We ran r2SCAN+rVV10 on C<sub>42</sub>H<sub>22</sub>N<sub>8</sub>O<sub>2</sub> (C2) and found that its m<sub>h</sub>* (∥ c) is 31 m0 and its effective mass of holes in the b direction is 40 m0.

We ran r2SCAN+rVV10 on ScH2Br (R-3m) and found that its valence-band hole effective mass within the ab plane is 0.072 m0 and its m<sub>h</sub>* (∥ c) is 16 m0.

When BaSi(PO4)2 (C2/m) is calculated with r2SCAN meta-GGA, the effective mass of holes in the b direction is 1.0 m0, the effective mass of holes at 37° to the c-axis is 3.5 m0 and the hole effective mass at 37° from the a* axis is 17 m0.

When Rb<sub>4</sub>Cu<sub>2</sub>SbP (Amm2) is calculated with r2SCAN+rVV10, the m<sub>h</sub>* (∥ a) is 1.5 m0, the m<sub>h</sub>* (∥ c) is 1.5 m0 and the effective mass of holes in the b direction is 4.3 m0.

We ran r2SCAN meta-GGA on Nb<sub>2</sub>Pd<sub>3</sub>Se<sub>8</sub> (Pbam) and found that its effective mass of holes in the b direction is 1.3 m0, its m<sub>h</sub>* (∥ c) is 1.8 m0 and its m<sub>h</sub>* (∥ a) is 1.9 m0.

When RbEuCl<sub>3</sub> (R3c) is calculated with r2SCAN+rVV10, the valence-band hole effective mass within the ab plane is 33 m0 and the m<sub>h</sub>* (∥ c) is 31 m0.

We ran r2SCAN+U on Pb8MnSi6O21 (R-3c) and found that its valence-band hole effective mass within the ab plane is 15 m0 and its m<sub>h</sub>* (∥ c) is 11 m0.

When KLi<sub>2</sub>CuF<sub>8</sub> (P-1) is calculated with r2SCAN meta-GGA, the m*<sub>h</sub> (∥ [1−11]) is 21 m0.

When Rb<sub>3</sub>I<sub>2</sub>Cl (P-3m1) is calculated with r2SCAN+rVV10, the valence-band hole effective mass within the ab plane is 2.1 m0.

We ran r2SCAN+U on La<sub>2</sub>MgMoO<sub>6</sub> (P2<sub>1</sub>/c) and found that its hole effective mass at 15 degrees from the crystallographic a direction is 3.1 m0, its effective mass of holes in the b direction is 10 m0 and its hole effective mass at 15° from the c* axis is 16 m0.

We ran r2SCAN meta-GGA on LiCuRuF<sub>6</sub> (Pc) and found that its effective mass of holes in the b direction is 6.4 m0, its hole effective mass at 2 degrees from the crystallographic a direction is 6.5 m0 and its hole effective mass at 2° from the c* axis is 15 m0.

When KTiBr4 (P-1) is calculated with r2SCAN+U+rVV10, the m<sub>h</sub>* (∥ c) is 1.2 m0 and the hole effective mass at 13° from the a* axis is 5.4 m0.

When BaBeTh<sub>2</sub>N<sub>4</sub> (Cmcm) is calculated with r2SCAN meta-GGA, the m<sub>h</sub>* (∥ a) is 0.94 m0, the effective mass of holes in the b direction is 2.8 m0 and the m<sub>h</sub>* (∥ c) is 6.7 m0.

We ran r2SCAN+rVV10 on YInSnCl<sub>6</sub> (P312) and found that its valence-band hole effective mass within the ab plane is 1.2 m0 and its m<sub>h</sub>* (∥ c) is 3.2 m0.

When K3Cd2OsO6 (C2/m) is calculated with r2SCAN meta-GGA, the m<sub>h</sub>* (∥ a) is 0.95 m0.

We ran r2SCAN+rVV10 on FeZr<sub>6</sub>Cl<sub>14</sub> (Cmce) and found that its m<sub>h</sub>* (∥ c) is 2.1 m0, its m<sub>h</sub>* (∥ a) is 2.9 m0 and its effective mass of holes in the b direction is 3.4 m0.

We ran r2SCAN meta-GGA on YCrO4F (C2/m) and found that its effective mass of holes at 4° to the c-axis is 3.3 m0 and its hole effective mass at 4° from the a* axis is 14 m0.

When trigonal AgZnScCl₆ (#163) is calculated with r2SCAN meta-GGA, the valence-band hole effective mass within the ab plane is 2.5 m0 and the m<sub>h</sub>* (∥ c) is 1.7 m0.

When Cs<sub>2</sub>La<sub>2</sub>CeO<sub>6</sub> (C2/m) is calculated with r2SCAN meta-GGA, the hole effective mass m<sub>h</sub>* at 19° to the [10−1] axis is 2.0 m0, the effective mass of holes in the b direction is 4.2 m0 and the hole effective mass m<sub>h</sub>* at 11° to the [101] axis is 10 m0.

When C<sub>12</sub>H<sub>11</sub>N<sub>3</sub> (P2<sub>1</sub>) is calculated with r2SCAN+rVV10, the hole effective mass at 6° from the a* axis is 6.5 m0 and the effective mass of holes in the b direction is 18 m0.

We ran r2SCAN+U on Zn2Co3O8 (P63mc) and found that its valence-band hole effective mass within the ab plane is 8.1 m0 and its m<sub>h</sub>* (∥ c) is 15 m0.

When GdZn<sub>3</sub>N<sub>3</sub> (P6<sub>3</sub>/mmc) is calculated with r2SCAN meta-GGA, the valence-band hole effective mass within the ab plane is 0.63 m0 and the m<sub>h</sub>* (∥ c) is 3.7 m0.

We ran r2SCAN+rVV10 on K<sub>4</sub>Au<sub>2</sub>SbAs (Amm2) and found that its m<sub>h</sub>* (∥ c) is 1.6 m0, its m<sub>h</sub>* (∥ a) is 1.6 m0 and its effective mass of holes in the b direction is 3.7 m0.

When Cs<sub>2</sub>NpSe<sub>2</sub>Br<sub>2</sub> (I4/mmm) is calculated with r2SCAN+rVV10, the valence-band hole effective mass within the ab plane is 0.45 m0.